Calculated properties

When SnSi5 (space group I-4m2) is calculated with GFN1-xTB (tight binding), the unit cell volume is 280.8 Å³ and the number of atoms in the cell is 12.

When MnTe (space group P63/mmc) is calculated with GGA-PBEsol, the cell volume V is 84.58 Å³ and the number of atoms in the cell is 4.

When CdHg2S2Se (space group R3m) is calculated with Stillinger-Weber (force field), the conventional cell volume (hexagonal axes, Z = 3) is 466.9 Å³.

When ScRhPdCu (space group Pmmm) is calculated with GGA-PBEsol, the unit cell volume is 57.33 Å³ and the number of formula units Z is 1.

When RbCu2TaS4 (space group Pbcm) is calculated with r2SCAN meta-GGA, the volume of the conventional unit cell (Z = 4) is 784.0 Å³ and the volume per atom is 24.50 Å³.

When CaTiO3 (space group P4mm) is calculated with GGA-PBE, the unit-cell volume (Z = 1) is 63.76 Å³.

We ran GGA-PBEsol on VFeCoGa (space group P42/mmc) and found that its conventional cell volume (Z = 2) is 90.76 Å³.

We ran GGA-PBEsol on Ba2V2O7 (space group C2/m) and found that its cell volume V is 397.2 Å³ and its number of formula units Z is 2.

We ran GGA-PBEsol on Zr2NiSn (space group P21/m) and found that its conventional cell volume (8 atoms) is 155.9 Å³ and its volume per atom is 19.48 Å³.

We ran PET-OMat-S (machine-learned potential) on LiBGeO4 (space group I-4) and found that its cell volume V is 145.0 Å³, its number of atoms in the cell is 14 and its volume per atom is 10.35 Å³.

We ran r²SCAN+rVV10 on LiBe2GaSe4 (space group Pmn21) and found that its unit cell volume is 315.2 Å³ and its number of formula units Z is 2.

We ran CAM-B3LYP on CaGaAlS4 (space group P4/nbm) and found that its volume of the unit cell (Z = 2) is 317.4 Å³ and its volume per atom is 22.67 Å³.

When Sr2PtNi3 (space group R-3m) is calculated with WC, the unit-cell volume (hexagonal axes) is 308.2 Å³ and the number of atoms in the cell is 18.

When LaPb2 (space group P6/mmm) is calculated with GGA-PBE, the cell volume (Z = 1) is 98.17 Å³.

When SrCaCo4N4 (space group I422) is calculated with WC, the cell volume V (20 atoms) is 281.1 Å³ and the volume per atom is 14.06 Å³.

We ran DFT-LDA on Hf2TiN (space group Cmmm) and found that its unit-cell volume is 124.8 Å³ and its number of formula units Z is 2.

When PdCl3 (space group P3112) is calculated with r²SCAN+rVV10, the volume of the conventional unit cell (24 atoms) is 529.7 Å³.

When Ti8Si5C (space group I-4) is calculated with HSE06 hybrid DFT, the volume of the unit cell (Z = 2) is 406.8 Å³.

When Zr2GeSiO8 (space group I-4) is calculated with rigid-ion Morse (force field), the volume of the unit cell (24 atoms) is 246.0 Å³ and the volume per atom is 10.25 Å³.

We ran r²SCAN+U on MnBO3 (space group C2/c) and found that its conventional cell volume is 183.0 Å³ and its number of atoms in the cell is 20.

When KBa5Sc4Sn4 (space group P4/mmm) is calculated with r²SCAN+rVV10, the volume of the unit cell is 538.7 Å³ and the number of formula units Z is 1.

When Sb2S2Se (space group Immm) is calculated with r2SCAN meta-GGA, the volume of the conventional unit cell (Z = 2) is 271.1 Å³ and the volume per atom is 27.11 Å³.

When Ga2S5 (space group C2/m) is calculated with r²SCAN+D3(BJ), the cell volume V is 296.3 Å³ and the number of atoms in the cell is 14.

We ran GGA-PBE on MoPt (space group Pmma) and found that its unit-cell volume is 61.44 Å³ and its number of formula units Z is 2.